According to DFT-PBEsol, trigonal CoIr(10-10) in P-3m1 (t_film = 9.2 Å) has a magnetic moment of 0.89 μB/atom.

At the DFT (r2SCAN) level, tetragonal Mn2Pt6Zn in P4_2/mnm shows a magnetic moment of 0.00 μB/atom.